Simulation summary

compound; space group; method; result
C8H26O4Pt2; P-1; r2SCAN+rVV10; "Bader volume averaged over Pt sites 14.6 Å3; Bader volume averaged over H sites 6.2 Å3; Bader volume averaged over C sites 9.8 Å3; Bader volume averaged over O sites 12.6 Å3"
BaCo3O6; C2/m; r2SCAN+U shifted to the HSE06 gap; "absorption threshold for vertical transitions at α = 1 μm⁻¹ 2.76 eV; computed onset–gap separation (E_onset − E_gap) 0.05 eV; absorption threshold for vertical transitions at α = 10 μm⁻¹ 2.96 eV; linear absorption coefficient (direct transitions, 589 nm) 0.00 per μm; η_max of an ideal 0.5 μm thick solar cell (direct transitions only) 7.5 %"
Hg3(SO4)2(OH)2·H2O; C2/c; r2SCAN+rVV10; conduction-band effective mass 0.52 m₀
HgSbF6; P4_2/mcm; r2SCAN; "dNN(Sb–F) 1.90 Å; dNN(Hg–F) 2.55 Å"